Hf5ZnIn4 (#123); r2SCAN; states at the Fermi level per eV per atom of its element (Hf 5d) 0.91; states at the Fermi level per eV per atom of its element (Zn 3d) 0.023; states at the Fermi level per eV per atom of its element (In 5s) 0.020; states at the Fermi level per eV per atom of its element (In 5p) 0.18
BiFe2GaO6 (#15); r2SCAN+U; energy above hull 119 meV/atom; density 5.87 g/cm³; formation energy with spin-orbit coupling -1.577 eV/atom
SrPdAg (#63); r2SCAN; unscreened plasma energy of free electrons 4.94 eV; least unscreened plasma energy over polarisations 3.94 eV; lowest plasmon 6.54 eV; plasmonic quality −ε1/ε2 at 633 nm 0.56; sunlight absorbed by an opaque piece 40 %; daylight through a 10 nm film 49 %
Sr4AuIn (Pnma); r2SCAN; volume 37.8 Å³ per atom